Calculated properties

ZnPb3O4 (I4mm); PBE+D3(BJ); cell volume V (Z = 2) 306.0 Å³
ZrW2MoSe3S5 (Pm); r2SCAN+D3(BJ); volume of the unit cell 239.0 Å³; number of atoms in the cell 12